DFT results

Al2Ge2O7 in C2/c was studied in AMSET without the carriers' screening of phonons (r2SCAN's bands fitted to HSE06's, with spin-orbit coupling), where its μ_e (AMSET, 900 K) equals 9 cm2/V·s, its maximum n-type power factor at 900 K (AMSET) equals 2.2 μW/(cm K²), its AMSET thermopower at n = 10¹⁹ cm⁻³ and T = 900 K equals -300 uV/K, its peak n-type ZT at 900 K with an assumed lattice thermal conductivity equals 0.16, its AMSET electron mobility along the second-best axis at 900 K equals 10 cm2/V·s and its intrinsic electron–polar-phonon scattering rate at 900 K equals 432.2 per ps.